DFT results

When Ruddlesden–Popper NaPrTiO₄ is calculated with DFT (r2SCAN) (remark: 4f moments left out), the net magnetic moment per formula unit is 0.00 μB. When TaC (tantalum carbide) (P6₃/mmc) is calculated with r²SCAN+rVV10, the net moment is 0.00 μB per formula unit. When CoO2 (Cm) is calculated with r²SCAN+U+rVV10, the magnetic moment per formula unit is 0.00 μB. When ScMg2Sb (P4/mmm) is calculated with DFT (r2SCAN), the magnetic moment is 0.00 μB/formula unit. When Ag16Sn7TaTe16Se8 (Pm) is calculated with r²SCAN+rVV10 (remark: the magnetic order is undecided), the magnetic moment is 0.00 μB per formula unit. We ran DFT (r2SCAN) on CsNdTe₂ (R3̄m) (remark: 4f moments left out) and found that its total magnetic moment is 0.00 μB/formula unit. We ran hybrid DFT (HSE06) on BaMo3O10 (P21/c) and found that its net moment is 0.00 μB/formula unit. We ran HISS on Ba₄FeCoO₆ (C2/m) (remark: another spin order may be lower) and found that its net magnetic moment per formula unit is 5.00 μB.